{"compound": "ordered RuGe0.25Si0.75", "space_group": "No. 146", "system": "at 8 GPa", "method": "DFT (PBEsol)", "softest optical mode frequency at q = 0 (negative if unstable) [cm^-1]": 155.9, "direction-averaged lattice contribution to the thermal conductivity at 300 K [W/(m K)]": 13.02, "300 K lattice thermal conductivity (LTC) transverse to the c axis [W/(m K)]": 12.64, "κL along the c axis at 300 K [W/(m K)]": 13.78, "mean phonon thermal conductivity κph at 300 K, excluding phonon-isotope scattering [W/(m K)]": 13.44}
{"compound": "ZnCdSi2As4", "space_group": "No. 82", "method": "PBE0", "softest optical mode frequency at q = 0 (negative if unstable) [cm^-1]": 64.57}
{"compound": "CuInSe2", "space_group": "No. 166", "system": "on the lattice of YCuSe2", "method": "PET-MAD-S 1.6 (machine-learned potential)", "softest optical mode frequency at q = 0 (negative if unstable) [cm^-1]": 62.98}
{"compound": "Mo4C3", "space_group": "No. 65", "method": "PET-MAD-S 1.6 (machine-learned potential)", "softest optical mode frequency at q = 0 (negative if unstable) [cm^-1]": 81.18}
{"compound": "BaGe2Te3", "space_group": "No. 164", "method": "PET-OMAD-S (machine-learned potential)", "softest optical mode frequency at q = 0 (negative if unstable) [cm^-1]": -32.78}
{"compound": "VPt", "space_group": "P4/mmm", "system": "-1% biaxial strain in the (001) plane", "method": "DFT (PBEsol)", "softest optical mode frequency at q = 0 (negative if unstable) [cm^-1]": 178.0}
{"compound": "NbO", "space_group": "Pm-3m", "system": "+1% uniaxial strain along [111]", "method": "DFT (r2SCAN)", "softest optical mode frequency at q = 0 (negative if unstable) [cm^-1]": 127.9}
{"compound": "Nb4W2C5Si", "space_group": "No. 156", "method": "DFT (PBEsol)", "softest optical mode frequency at q = 0 (negative if unstable) [cm^-1]": 58.50, "phonon-limited basal-plane resistivity at 300 K [uOhm cm]": 39.71, "ρph(300 K) along c [uOhm cm]": 1902, "electron-phonon coupling constant λ": 0.848, "electronic MFP λe (T = 300 K) [nm]": 3.032}
{"compound": "CoNiGe4", "space_group": "R-3m", "system": "at 5 GPa", "method": "DFT (r2SCAN)", "softest optical mode frequency at q = 0 (negative if unstable) [cm^-1]": 80.01}
{"compound": "Al2CuSc", "space_group": "No. 123", "method": "DFT (PBEsol)", "softest optical mode frequency at q = 0 (negative if unstable) [cm^-1]": 122.0}
{"compound": "SrCu2SiTe4", "space_group": "I222", "method": "PET-MAD-S 1.6 (machine-learned potential)", "softest optical mode frequency at q = 0 (negative if unstable) [cm^-1]": -44.97}
{"compound": "CrB-type CaSi", "space_group": "Cmcm", "system": "-3% uniaxial strain along [100]", "method": "DFT (PBEsol)", "softest optical mode frequency at q = 0 (negative if unstable) [cm^-1]": 160.2, "electron-phonon coupling constant λ": 0.259, "electronic MFP λe (T = 300 K) [nm]": 9.322}
{"compound": "SnSrSSe", "space_group": "No. 25", "method": "DFT (r2SCAN)", "softest optical mode frequency at q = 0 (negative if unstable) [cm^-1]": -53.61}
{"compound": "ordered TiS1.25Se0.75", "space_group": "No. 6", "method": "r²SCAN+rVV10", "softest optical mode frequency at q = 0 (negative if unstable) [cm^-1]": -56.43}
{"compound": "Sr2ZrTiN4", "space_group": "P4mm", "method": "SevenNet-l3i5 (machine-learned potential)", "softest optical mode frequency at q = 0 (negative if unstable) [cm^-1]": 92.18}
{"compound": "W3NbCN3", "space_group": "No. 25", "method": "DFT (PBEsol)", "softest optical mode frequency at q = 0 (negative if unstable) [cm^-1]": 98.83, "electron-phonon coupling constant λ": 0.660, "electronic MFP λe (T = 300 K) [nm]": 5.346}
{"compound": "AlAg5", "space_group": "No. 123", "system": "at 3 GPa", "method": "WC", "softest optical mode frequency at q = 0 (negative if unstable) [cm^-1]": 72.42}
{"compound": "Ca5Se4Te", "space_group": "I4/m", "system": "-3% biaxial strain in the (001) plane", "method": "DFT (PBEsol)", "softest optical mode frequency at q = 0 (negative if unstable) [cm^-1]": 68.87, "⟨ε∞⟩": 6.256, "directionally averaged long-wavelength refractive index": 2.501, "optical birefringence (extraordinary minus ordinary)": -0.032}
{"compound": "MgY2GeO6", "space_group": "R-3", "method": "PET-OMat-S (machine-learned potential)", "softest optical mode frequency at q = 0 (negative if unstable) [cm^-1]": 102.3}
{"compound": "Ga2ZnSc3", "space_group": "No. 123", "method": "DFT (PBEsol)", "softest optical mode frequency at q = 0 (negative if unstable) [cm^-1]": 108.1}
{"compound": "ordered Ta0.25Nb0.75Mo", "space_group": "No. 25", "method": "DFT (PBEsol)", "softest optical mode frequency at q = 0 (negative if unstable) [cm^-1]": 107.1, "electron-phonon coupling constant λ": 0.732, "electronic MFP λe (T = 300 K) [nm]": 2.165}
{"compound": "RuMn3Y2Si4", "space_group": "No. 115", "method": "PET-OMat-S (machine-learned potential)", "softest optical mode frequency at q = 0 (negative if unstable) [cm^-1]": 111.5}
{"compound": "NiSi2P3", "space_group": "No. 44", "system": "+2% uniaxial strain along [100]", "method": "DFT (PBEsol)", "softest optical mode frequency at q = 0 (negative if unstable) [cm^-1]": 129.6}
{"compound": "Sc2HfO4", "space_group": "Cmmm", "method": "DFT (PBEsol)", "softest optical mode frequency at q = 0 (negative if unstable) [cm^-1]": 122.9}
{"compound": "Ag2AuTlTiTe4", "space_group": "P-42m", "method": "hybrid DFT (HSE06)", "softest optical mode frequency at q = 0 (negative if unstable) [cm^-1]": 30.31}
{"compound": "Ru3TaTi2", "space_group": "No. 65", "method": "PET-OMat-S (machine-learned potential)", "softest optical mode frequency at q = 0 (negative if unstable) [cm^-1]": 119.2}
{"compound": "AlTi3C", "space_group": "No. 221", "system": "+2.25% uniaxial strain along [110]", "method": "DFT (r2SCAN)", "softest optical mode frequency at q = 0 (negative if unstable) [cm^-1]": 211.7}
{"compound": "Mo3Nb", "space_group": "No. 71", "system": "at 8 GPa", "method": "BLYP", "softest optical mode frequency at q = 0 (negative if unstable) [cm^-1]": 159.7}
{"compound": "Pd2ZnAl", "space_group": "P4/mmm", "method": "DFT (PBEsol)", "softest optical mode frequency at q = 0 (negative if unstable) [cm^-1]": 108.0}
{"compound": "Al2Zn2La", "space_group": "No. 139", "method": "DFT (PBEsol)", "softest optical mode frequency at q = 0 (negative if unstable) [cm^-1]": 92.14}
{"compound": "SrMgCd5", "space_group": "I-4m2", "method": "DFT (PBEsol)", "softest optical mode frequency at q = 0 (negative if unstable) [cm^-1]": 56.61, "phonon-limited basal-plane resistivity at 300 K [uOhm cm]": 13.49, "ρph(300 K) along c [uOhm cm]": 10.95, "electron-phonon coupling constant λ": 0.284, "electronic MFP λe (T = 300 K) [nm]": 14.65}
{"compound": "Cu3SbS4", "space_group": "No. 215", "system": "+2.4% uniaxial strain along [111]", "method": "PET-OMat-S (machine-learned potential)", "softest optical mode frequency at q = 0 (negative if unstable) [cm^-1]": 69.70}